First-principles data

- melt-quenched amorphous Hf18.18Si18.18O45.45N18.18, substitutional carbon impurity at the nitrogen site, site-averaged: DFT-HSE06 (remark: this method missed its lab check in oxides; a learned potential made the glass; only 2 of 6 sites gave a value) vertical level above valence band (charge +1 to 0) 3.25 eV, vertical level below conduction band (charge +1 to 0) 1.20 eV